Computed values

| Crystal | Space group | Case | Functional | Result |
|---|---|---|---|---|
| NbCsN2 | Fd-3m | electron carriers | r²SCAN + SOC | thermoelectric power at 300 K and a carrier density of 1e+18 cm⁻³ -444 μV/K; thermoelectric power at 300 K and a carrier density of 1e+19 cm⁻³ -251 μV/K; thermoelectric power at 300 K and a carrier density of 1e+20 cm⁻³ -94 μV/K; thermoelectric power at 300 K and a carrier density of 1e+21 cm⁻³ -35 μV/K |
| ordered YPt2Sn0.5Si1.5 | P-4m2 | - | DFT (r2SCAN) | resistivity–mean free path product along the worst axis 14.4 ×10⁻¹⁶ Ω m² |